Simulation summary

Cu2FeO2(BO3) (P21/c)
functional: r2SCAN+U
remark: without scattering by spins
lattice thermal conductivity along the a axis at 300 K from the Boltzmann transport equation with r2SCAN+U: 8.45 W/m-K
lattice thermal conductivity along the b axis at 300 K (BTE, r2SCAN+U): 4.52 W/m-K
lattice thermal conductivity along the c axis at 300 K (BTE, r2SCAN+U): 4.86 W/m-K
lattice thermal conductivity along the most conductive direction at 300 K (BTE, r2SCAN+U): 9.32 W/m-K
average lattice thermal conductivity of the isotopically pure crystal at 300 K (BTE, r2SCAN+U): 6.14 W/m-K